compound  space group  functional  remark  result
trigonal Hf3Tc2Zn  P-3m1  DFT-r2SCAN  -  total spin moment 0.00 μB per formula unit
trigonal VSeTe  P-3m1  DFT (LDA)  another spin order may be lower  net moment 0.80 μB/formula unit
cubic Sr2MnPoO6  Fm-3m  r2SCAN+U  -  total spin moment 0.00 μB/formula unit
hexagonal PtNi5  P-6m2  DFT-r2SCAN  another spin order may be lower  magnetic moment per formula unit 4.11 μB
trigonal ScTe  P-3m1  r2SCAN+rVV10  -  total spin moment 0.00 μB per formula unit
rhombohedral SnCl3  R-3  r2SCAN+rVV10  -  net moment 0.00 μB/formula unit
triclinic KCrAs2O7  P-1  r2SCAN+U  -  magnetic moment per formula unit 0.00 μB
CrV2CN2  I4/mmm  DFT-r2SCAN  not the ground state; doubtful  total magnetic moment 0.94 μB/formula unit